{"formula": "Ba2ZnTaO6", "sg": "Fm-3m", "xc": "r2SCAN", "plasma frequency [eV]": 2.36, "rms Fermi velocity [×10⁵ m/s]": 2.41, "resistivity times mean free path [×10⁻¹⁶ Ω m²]": 24.9, "spin polarisation of current [%]": -99}
{"formula": "Fe6CoPt12", "sg": "R-3", "xc": "r2SCAN", "plasma frequency [eV]": 3.93, "rms Fermi velocity [×10⁵ m/s]": 3.47, "resistivity times mean free path [×10⁻¹⁶ Ω m²]": 15.4, "lowest plasma frequency [eV]": 3.84, "highest plasma frequency [eV]": 3.97, "resistivity times mean free path along best axis [×10⁻¹⁶ Ω m²]": 15.4}
{"formula": "YNi4Zn2", "sg": "I4/mmm", "xc": "r2SCAN", "plasma frequency [eV]": 4.20, "rms Fermi velocity [×10⁵ m/s]": 3.80, "resistivity times mean free path [×10⁻¹⁶ Ω m²]": 11.0, "lowest plasma frequency [eV]": 3.27, "highest plasma frequency [eV]": 4.59, "resistivity times mean free path along best axis [×10⁻¹⁶ Ω m²]": 9.36}
{"formula": "Y2Ir3ZnGe4", "sg": "P-4m2", "xc": "r2SCAN", "plasma frequency [eV]": 4.21, "rms Fermi velocity [×10⁵ m/s]": 5.11, "resistivity times mean free path [×10⁻¹⁶ Ω m²]": 15.1, "lowest plasma frequency [eV]": 2.43, "highest plasma frequency [eV]": 4.86, "resistivity times mean free path along best axis [×10⁻¹⁶ Ω m²]": 11.4}
{"formula": "Sr12Au5N2", "sg": "C2/m", "xc": "r2SCAN", "plasma frequency [eV]": 1.79, "rms Fermi velocity [×10⁵ m/s]": 3.28, "resistivity times mean free path [×10⁻¹⁶ Ω m²]": 53.3, "lowest plasma frequency [eV]": 1.45, "highest plasma frequency [eV]": 2.24, "resistivity times mean free path along best axis [×10⁻¹⁶ Ω m²]": 34.7}
{"formula": "La4SnS3", "sg": "I4/mmm", "xc": "r²SCAN+rVV10", "plasma frequency [eV]": 3.48, "rms Fermi velocity [×10⁵ m/s]": 5.71, "resistivity times mean free path [×10⁻¹⁶ Ω m²]": 23.9, "lowest plasma frequency [eV]": 3.23, "highest plasma frequency [eV]": 3.60, "resistivity times mean free path along best axis [×10⁻¹⁶ Ω m²]": 22.6}
{"formula": "Zr11Co4Ga9", "sg": "Cmmm", "xc": "r2SCAN", "plasma frequency [eV]": 2.40, "rms Fermi velocity [×10⁵ m/s]": 3.08, "resistivity times mean free path [×10⁻¹⁶ Ω m²]": 28.4, "lowest plasma frequency [eV]": 1.23, "highest plasma frequency [eV]": 3.53, "resistivity times mean free path along best axis [×10⁻¹⁶ Ω m²]": 13.9}
{"formula": "Mo3Zn2N", "sg": "P4132", "xc": "r2SCAN", "plasma frequency [eV]": 2.27, "rms Fermi velocity [×10⁵ m/s]": 2.17, "resistivity times mean free path [×10⁻¹⁶ Ω m²]": 22.4}
{"formula": "CeCoAl", "sg": "C2/m", "xc": "r2SCAN", "plasma frequency [eV]": 1.84, "rms Fermi velocity [×10⁵ m/s]": 1.91, "resistivity times mean free path [×10⁻¹⁶ Ω m²]": 30.3, "lowest plasma frequency [eV]": 1.65, "highest plasma frequency [eV]": 2.14, "resistivity times mean free path along best axis [×10⁻¹⁶ Ω m²]": 23.6}
{"formula": "Hf3RhIr2", "sg": "P4/mmm", "xc": "r2SCAN", "plasma frequency [eV]": 6.25, "rms Fermi velocity [×10⁵ m/s]": 6.38, "resistivity times mean free path [×10⁻¹⁶ Ω m²]": 8.30, "lowest plasma frequency [eV]": 4.55, "highest plasma frequency [eV]": 6.94, "resistivity times mean free path along best axis [×10⁻¹⁶ Ω m²]": 6.67}
{"formula": "Sc2Au", "sg": "P-62m", "xc": "r2SCAN", "plasma frequency [eV]": 2.00, "rms Fermi velocity [×10⁵ m/s]": 2.35, "resistivity times mean free path [×10⁻¹⁶ Ω m²]": 31.7, "lowest plasma frequency [eV]": 1.86, "highest plasma frequency [eV]": 2.06, "resistivity times mean free path along best axis [×10⁻¹⁶ Ω m²]": 27.7}
{"formula": "CoGa2Al6", "sg": "P-62m", "xc": "r2SCAN", "plasma frequency [eV]": 6.37, "rms Fermi velocity [×10⁵ m/s]": 9.71, "resistivity times mean free path [×10⁻¹⁶ Ω m²]": 12.3, "lowest plasma frequency [eV]": 4.82, "highest plasma frequency [eV]": 8.66, "resistivity times mean free path along best axis [×10⁻¹⁶ Ω m²]": 6.91}